First-principles data

According to DFT (r2SCAN), Zn2Zr4S (space group No. 12) has a formation energy relative to the convex hull of 33 meV per atom, a cohesive energy per atom of 4.79 eV per atom, a density of states at the Fermi level of 0.87 per eV per atom, a bare Sommerfeld coefficient of 14.42 mJ/(mol K²) and a ρ of 6.45 g/cm³.